Calculated properties

Q: What does rev-vdW-DF2 give for RhHf (Pm3̄m, #221)?
A: The spin magnetic moment of Rh is 0.00 Bohr magnetons.